Sr3CoPtO5 (space group C2/c, monoclinic) / r2SCAN+U / conventional cell volume (40 atoms) 580.4 Å³ / volume per atom 14.51 Å³